First-principles data

Sr2Ni3ZnGe4 (P-4m2, tetragonal) / DFT-r2SCAN / colour CIELAB (L*): 74 / colour CIELAB (a*): 5 / colour CIELAB (b*): 12 / colour CIELAB (C*): 13
K3Ag3ZnF8 (R-3m, rhombohedral) / DFT-r2SCAN / electron mass (in the ab plane): 0.56 m_e / electron mass (along c): 0.70 m_e